Q: What does HSE06 + spin-orbit coupling give for the MgS1−xTex (x = 0.625)/MgTe heterojunction (substrate: Zn0.5Cd0.5Te(001))?
A: The conduction band lineup (MgTe measured from MgS0.375Te0.625) is 0.380 eV, the valence band lineup (MgS0.375Te0.625 measured from MgTe) is -0.131 eV, the computed E_g(MgS0.375Te0.625) is 2.77 eV and the computed E_g(MgTe) is 3.02 eV.

Task: estimate the HSE06 + spin-orbit coupling result for the In0.75Al0.1875Ga0.0625As/In0.6875Al0.1875Ga0.125As0.75Sb0.25 heterojunction (substrate: In0.875Al0.125As(001)).
Answer: conduction band lineup (In0.6875Al0.1875Ga0.125As0.75Sb0.25 measured from In0.75Al0.1875Ga0.0625As) 0.0667 eV, valence band lineup (In0.75Al0.1875Ga0.0625As measured from In0.6875Al0.1875Ga0.125As0.75Sb0.25) -0.229 eV, computed E_g(In0.75Al0.1875Ga0.0625As) 0.651 eV and computed E_g(In0.6875Al0.1875Ga0.125As0.75Sb0.25) 0.488 eV

Q: What does HSE06 + spin-orbit coupling give for the InxGa1−xSb (x = 0.5)/InSb heterojunction (substrate: In0.8125Ga0.1875Sb(001)) (remark: a layer has next to no gap)?
A: The conduction band lineup (InSb measured from In0.5Ga0.5Sb) is 0.065 eV, the valence band lineup (In0.5Ga0.5Sb measured from InSb) is 0.033 eV, the computed E_g(In0.5Ga0.5Sb) is 0.001 eV and the computed E_g(InSb) is 0.100 eV.

Task: estimate the HSE06 + spin-orbit coupling result for the Si0.09375Ge0.78125Sn0.125/Si1−xGex (x = 0.84375) heterojunction (substrate: Si0.34375Ge0.65625(001)).
Answer: conduction band lineup (Si0.15625Ge0.84375 measured from Si0.09375Ge0.78125Sn0.125) 0.0720 eV, valence band lineup (Si0.09375Ge0.78125Sn0.125 measured from Si0.15625Ge0.84375) 0.354 eV, computed E_g(Si0.09375Ge0.78125Sn0.125) 0.443 eV and computed E_g(Si0.15625Ge0.84375) 0.869 eV

Task: estimate the HSE06 + spin-orbit coupling result for In0.375Al0.625Sb/In0.25Al0.75Sb on InAs0.5625Sb0.4375(001).
Answer: conduction band lineup (In0.25Al0.75Sb measured from In0.375Al0.625Sb) 0.096 eV, valence band lineup (In0.375Al0.625Sb measured from In0.25Al0.75Sb) 0.058 eV, computed E_g(In0.375Al0.625Sb) 1.237 eV and computed E_g(In0.25Al0.75Sb) 1.391 eV

Q: What does HSE06 + spin-orbit coupling give for the InxGa1−xAs (x = 0.4375)/In0.125Ga0.875As0.5Sb0.5 heterojunction (substrate: In0.5Al0.5As(001))?
A: The conduction band lineup (In0.125Ga0.875As0.5Sb0.5 measured from In0.4375Ga0.5625As) is 0.424 eV, the valence band lineup (In0.4375Ga0.5625As measured from In0.125Ga0.875As0.5Sb0.5) is -0.413 eV, the computed E_g(In0.4375Ga0.5625As) is 0.645 eV and the computed E_g(In0.125Ga0.875As0.5Sb0.5) is 0.655 eV.

Q: What does HSE06 + spin-orbit coupling give for the Zn0.875Cd0.125S0.5625Te0.4375/Hg0.375Zn0.625S0.4375Se0.5625 heterojunction (substrate: Cd0.5625Mg0.4375S(001))?
A: The conduction band lineup (Hg0.375Zn0.625S0.4375Se0.5625 measured from Zn0.875Cd0.125S0.5625Te0.4375) is -0.996 eV, the valence band lineup (Zn0.875Cd0.125S0.5625Te0.4375 measured from Hg0.375Zn0.625S0.4375Se0.5625) is 0.366 eV, the computed E_g(Zn0.875Cd0.125S0.5625Te0.4375) is 2.027 eV and the computed E_g(Hg0.375Zn0.625S0.4375Se0.5625) is 1.397 eV.

Q: What does HSE06 + spin-orbit coupling give for the GaAs/Al0.125Ga0.875As0.1875P0.8125 heterojunction (substrate: GaAs(001))?
A: The conduction band lineup (Al0.125Ga0.875As0.1875P0.8125 measured from GaAs) is 0.0823 eV, the valence band lineup (GaAs measured from Al0.125Ga0.875As0.1875P0.8125) is 0.294 eV, the computed E_g(GaAs) is 1.30 eV and the computed E_g(Al0.125Ga0.875As0.1875P0.8125) is 1.68 eV.

Task: estimate the HSE06 + spin-orbit coupling result for the In0.3125Ga0.6875As0.75Sb0.25/InxGa1−xAs (x = 0.875) heterojunction (substrate: InP(001)).
Answer: conduction band lineup (In0.875Ga0.125As measured from In0.3125Ga0.6875As0.75Sb0.25) -0.285 eV, valence band lineup (In0.3125Ga0.6875As0.75Sb0.25 measured from In0.875Ga0.125As) 0.160 eV, computed E_g(In0.3125Ga0.6875As0.75Sb0.25) 0.495 eV and computed E_g(In0.875Ga0.125As) 0.369 eV

Q: What does HSE06 + spin-orbit coupling give for GaAs/In0.625Al0.375P on GaAs(001)?
A: The conduction band lineup (In0.625Al0.375P measured from GaAs) is 0.282 eV, the valence band lineup (GaAs measured from In0.625Al0.375P) is 0.599 eV, the computed E_g(GaAs) is 1.304 eV and the computed E_g(In0.625Al0.375P) is 2.185 eV.

Task: estimate the a dielectric-dependent hybrid + spin-orbit coupling result for the KNbO3/CaSnO3 heterojunction (substrate: KNbO3(001)) (remark: this method failed a lab check: barrier for electrons).
Answer: conduction band lineup (CaSnO3 measured from KNbO3) 1.098 eV

Task: estimate the HSE06 + spin-orbit coupling result for CdS0.25Se0.3125Te0.4375/GaSb on GaSb(110) (remark: this method failed a lab check: barrier for electrons).
Answer: conduction band lineup (GaSb measured from CdS0.25Se0.3125Te0.4375) 0.424 eV